First-principles data

Task: estimate the PET-MAD-S 1.6 (machine-learned potential) result for Sr2MgBi2 (space group Cmc2_1).
Answer: conventional cell volume 723.0 Å³, number of atoms in the cell 20 and volume per atom 36.15 Å³

Task: estimate the HISS result for Sn4Te3Se (space group Pm-3m).
Answer: conventional cell volume 246.0 Å³ and number of formula units Z 1

Task: estimate the rev-vdW-DF2 result for WSSe (space group P2/m).
Answer: conventional cell volume 115.6 Å³ and number of atoms in the cell 6

Task: estimate the r²SCAN+rVV10 result for Co2PtS3 (space group P63/mcm).
Answer: conventional cell volume (12 atoms) 172.1 Å³